compound	symmetry	method	remark	result
Pd5TeSe12	C2/m	r2SCAN+rVV10	-	volume of the unit cell 780.1 Å³; number of formula units Z 2
TbSeO3Cl	Pnma	r2SCAN	-	cell volume V (24 atoms) 452.8 Å³
AgCo2O4	C2/m	HSE06	-	unit cell volume (42 atoms) 421.3 Å³
A15 V3As	Pm-3n	PBEsol	-	volume of the unit cell (Z = 2) 102.0 Å³
Mn3FeZn2Al2	Fmmm	r2SCAN	-	volume of the conventional unit cell (Z = 4) 426.1 Å³
Ba8Ni7SnF32	P1	r2SCAN+U	-	cell volume V 721.0 Å³; number of formula units Z 1
Al4Ga3P5As2	R3m	PBEsol	-	unit-cell volume (hexagonal axes) 882.7 Å³; number of formula units Z 3
LiSi	Fd-3m	PBEsol	doubtful	unit cell volume (Z = 8) 235.1 Å³
Cu2NiSn	F-43m	PBE	-	unit cell volume (Z = 4) 223.9 Å³
indium gallium zinc oxide	P21/m	r2SCAN+rVV10	-	unit-cell volume (Z = 2) 162.4 Å³
K4SeBr2	I41/amd	r2SCAN+rVV10	-	unit cell volume 1016 Å³; number of atoms in the cell 28; volume per atom 36.28 Å³
NbNi4Al5	P4/mmm	HSE06	-	volume of the conventional unit cell (10 atoms) 126.8 Å³